Simulation summary

SCAN run on Cr3Ge (Pm-3n), -4.5% biaxial (111) strain at constant perpendicular cell length finished: theoretical bandgap energy = 0.00 eV [lab value: unstrained Cr3Ge (A15, Pm-3n): band gap = 0 eV (a metal, no gap)]
r²SCAN+U run on K4UNb3O12 (Im-3m) finished: theoretical bandgap energy = 1.66 eV
hybrid DFT (HSE06) run on MgY2Ag(110) (P4/mmm), 7.8 Å thick film finished: theoretical bandgap energy = 0.00 eV
DD-PBE0 run on C6H12O6Re2S2 (P-1) finished: theoretical bandgap energy = 4.54 eV
hybrid DFT (HSE06) run on Cr4OF11 (P-1) finished: theoretical bandgap energy = 2.69 eV
hybrid DFT (HSE06) run on ZnAlSbTe (Pmm2) finished: theoretical bandgap energy = 1.32 eV
hybrid DFT (HSE06) run on PtSnS (Pca21) finished: theoretical bandgap energy = 1.02 eV
hybrid DFT (HSE06) run on Y0.875La0.125ScO3 (Pnma), random-alloy phase finished: theoretical bandgap energy = 6.14 eV
DFT (r2SCAN) run on Ba2Ag3ZnAl4 (P-4m2) finished: theoretical bandgap energy = 0.00 eV
hybrid DFT (HSE06) run on NbS3Br (C2/m) finished: theoretical bandgap energy = 0.00 eV
hybrid DFT (HSE06) run on In16As15N (I-43m) finished: theoretical bandgap energy = 0.16 eV
hybrid DFT (HSE06) run on Na3SbTe3 (P213) finished: theoretical bandgap energy = 2.07 eV
DFT (r2SCAN) run on ordered Mg0.75Zn0.25S (P-43m) finished: theoretical bandgap energy = 3.58 eV
hybrid DFT (HSE06) run on UScPo3 (Cmcm) finished: theoretical bandgap energy = 0.00 eV
GW (G0W0@r²SCAN) run on Si2H12B2N2 (P21/c) finished: theoretical bandgap energy = 6.79 eV
hybrid DFT (HSE06) run on KScGeSe3 (P21/m) finished: theoretical bandgap energy = 1.53 eV